Calculated properties

## Eu2AlTiO6 (P21/c), 151Eu Mössbauer spectrum
r2SCAN results
isomeric shift of Eu referred to EuF3: -6.4 mm/s

## Zr4PtAu3 (Cm)
r2SCAN results
ρ: 11.9 g/cm³

## AgGe (Cmcm)
r2SCAN+D3(BJ)-ATM results
theoretical bandgap energy: 0.00 eV

## Zr3TiS8 (R-3m)
PET-OMAD-S (machine-learned potential) results
enthalpy of formation: -1.51 eV atom⁻¹

## wurtzite-stannite Cu2HgSiS4
r2SCAN results
remark: signs depend on the cell's orientation
piezoelectric coefficient e15: 0.35 C/m²
piezoelectric coefficient e24: 0.13 C/m²
piezoelectric coefficient e31: 0.20 C/m²
piezoelectric coefficient e32: 0.30 C/m²
piezoelectric coefficient e33: -0.44 C/m²

## Mn6SnPo4 (I4/mmm)
r2SCAN+rVV10 results
magnetic moment: 0.00 Bohr magnetons per atom

## 4H-silicon carbide, Rh_C, site 2a at 0 0 0.19
DD-RSH-CAM results
(+1/0) thermodynamic transition level above the valence band edge: 2.61 eV
(+1/0) thermodynamic transition level below the conduction band edge: 0.75 eV
(0/-1) thermodynamic transition level above the valence band edge: 2.79 eV
(0/-1) thermodynamic transition level below the conduction band edge: 0.56 eV

## amorphous Si54Mg29La11K6 oxide
r2SCAN+rVV10 results
remark: a learned potential made the glass
Cahill-Pohl minimum thermal conductivity at 300 K: 1.0 W m⁻¹ K⁻¹
κ_min (Cahill-Pohl, high-T limit): 1.1 W m⁻¹ K⁻¹
longitudinal sound speed cL: 5.54 km/s
shear wave velocity: 3.08 km/s

## Mg5AgIn4 (001) (P4/mmm), outermost layer Mg, subsurface In, Mg, In, Mg and Ag
r2SCAN results
E_vac − EF: 3.87 eV

## Ag7ScF12 (R-3)
r2SCAN results
4d-projected electron count per Ag site in the occupied bands: 9.7
normalized first moment of the occupied Ag 4d projected density of states about EF: -1.62 eV
3d-projected electron count per Sc site in the occupied bands: 1.0
normalized first moment of the occupied Sc 3d projected density of states about EF: -4.62 eV
2p-projected electron count per F site in the occupied bands: 5.7
normalized first moment of the occupied F 2p projected density of states about EF: -4.02 eV

## NbIrSe4 (Pmn21)
r2SCAN+rVV10 results
dE_g/dP: -35.4 meV/GPa
theoretical ∂Eg/∂(ln V): 1.25 eV
theoretical direct band gap deformation potential ∂Eg,dir/∂ln V: 1.38 eV
bulk modulus of elasticity: 35.2 GPa

## Zn5Ga4Al2 (C2/m)
r2SCAN results
perceptual lightness L*: 93
a*: 0.00
CIELAB yellow-blue coordinate b*: -1
metric chroma C*ab: 1

## Ru7Al2 (P-3m1)
PBEsol results
density of states within about 0.2 eV of the Fermi energy: 0.942 states/eV per atom
degree of spin polarisation around EF: -14.99 %
max. atomic spin moment ms: 1.016 μB

## NaGd4S5 (010) (Immm)
r2SCAN results
surface energy γ: 0.64 J m⁻²

## Sr2CuZnO2Se2 (P3m1)
r2SCAN results
Zn NQCC (absolute value): 20.2 MHz
highest Zn NQR frequency: 6.06 MHz

## CaMg2(PO4)2 (P-3)
r2SCAN shifted to the HSE06 gap results
optical absorption edge at 1 μm⁻¹ (direct transitions only): 7.75 eV
theoretical absorption onset energy minus bandgap: 0.93 eV
optical absorption edge at 10 μm⁻¹ (direct transitions only): 8.62 eV
direct optical absorption coefficient α at λ = 589 nm: 0.00 per μm
ideal solar cell efficiency for a 0.5 μm thick absorber with direct absorption only: 0.0 %

## YAu11In (C2/m)
r2SCAN results
plasma frequency ωp: 4.81 eV
root mean square (RMS) electron velocity on the Fermi surface: 7.38 ×10⁵ m/s
ρ0 × λ: 16.8 ×10⁻¹⁶ Ω m²
lowest plasma frequency ωp: 4.26 eV
Drude plasma energy (maximum over directions): 5.21 eV
product of resistivity and electron mean free path along the most favourable axis: 14.6 ×10⁻¹⁶ Ω m²

## C13H10N4O5 (C2)
DD-RSH-CAM results
theoretical bandgap energy: 4.40 eV

## orthorhombic OsB2 (Pmmn), (010) surface, ending in half a plane of Os over B
r2SCAN results
Δz of surface Os (positive away from the slab center): -0.35 Å

## Ti6In2CO (Fm-3m)
r2SCAN results
imaginary part of the interband dielectric function at 0.5 eV: 60
imaginary part of the interband dielectric function at 0.75 eV: 41
imaginary part of the interband dielectric function at 1 eV: 26
imaginary part of the interband dielectric function at 1.25 eV: 21
imaginary part of the interband dielectric function at 1.5 eV: 19
imaginary part of the interband dielectric function at 2 eV: 23

## V4O7F5 (P1)
HSE06 results
theoretical bandgap energy: 2.83 eV

## In2GaAlP4 (I-4)
r2SCAN results
lattice parameter a: 5.691 Å
c: 11.30 Å
ρ: 4.085 g/cm³
mean nearest-neighbour (NN) spacing: 2.417 Å
average bond length from P to its 4 closest atoms: 2.462 Å

## LaZnNiFeO6 (Cm)
r2SCAN+U results
3d-projected electron count per Ni site in the occupied bands: 8.1
normalized first moment of the occupied Ni 3d projected density of states about EF: -3.56 eV
3d-projected electron count per Fe site in the occupied bands: 5.6
normalized first moment of the occupied Fe 3d projected density of states about EF: -6.14 eV
2p-projected electron count per O site in the occupied bands: 5.0
normalized first moment of the occupied O 2p projected density of states about EF: -3.06 eV

## cubic holmium oxide
r2SCAN results
mean Bader charge on holmium atoms: 2.17 e
mean Bader charge on oxygen atoms: -1.44 e